DFT results

tetragonal Bi1 F1 Pb1 S2 (P4/nmm) by r2SCAN+rVV10 => valence-band hole effective mass within the ab plane 0.18 m_0, c-axis hole effective mass 5.6 m_0